First-principles data

## hexagonal Ti4SnSiC2 [P-6m2]
DFT-r2SCAN results
volume-specific absorption cross-section σ_abs/V of a small sphere in H₂O (400–700 nm): 12 μm²/μm³
volume-specific absorption cross-section σ_abs/V of a small sphere in H₂O (700–1350 nm): 6.5 μm²/μm³

## Sc3CSbN [P-3m1], 121Sb Mössbauer spectrum
DFT-r2SCAN results
antimony isomer shift referenced to InSb: -1.02 mm/s
quadrupole coupling eQV_zz at the Sb site: 16.12 mm/s
principal EFG component V_zz at the Sb site: -36.8 ×10²¹ V/m²
asymmetry parameter η of the Sb EFG tensor: 0.00

## orthorhombic Ag2TiSeTe2 [Cmc2_1]
DFT-PBEsol results
volume: 28 Å³/atom

## orthorhombic ScMnRu [Imma]
r2SCAN+SOC results
anisotropy constant K: 1.72 MJ/m³
E_MAE: 0.52 meV per magnetic atom

## monoclinic La6Au2C [P2_1/c]
DFT-r2SCAN results
principal EFG component V_zz at the C site: 0.22 ×10²¹ V/m²
asymmetry parameter η of the C EFG tensor: 0.30

## Mn2TaAl [Fm-3m]
DFT-r2SCAN results
volume: 14 Å³/atom

## monoclinic K3Sc3Te5Se [Cm]
DFT-HSE06 results
volume: 31 Å³/atom

## Mg3PN [Pm-3m]
r2SCAN shifted to the HSE06 gap results
absorption coefficient at 589 nm from direct transitions: 0.00 per μm
theoretical maximum power conversion efficiency of a 0.5 μm thick solar cell from direct absorption: 12.0 %

## trigonal Cs2LiGaF6 [P-3m1]
DFT-r2SCAN results
formation energy from the elements: -3.1 eV/atom

## tetragonal Co2Ni9Ir [P4/mmm]
r2SCAN+SOC results
Co orbital moment for magnetization along the c axis: 0.072 Bohr magnetons
m_L(Co) with spins along the a direction: 0.075 Bohr magnetons

## rhombohedral Ba4N2BrI [R-3m]
SCAN results
formation energy from the elements: -1.4 eV/atom

## hexagonal Y3Mg3RhCuGa [P-6]
DFT-r2SCAN results
volume: 22 Å³/atom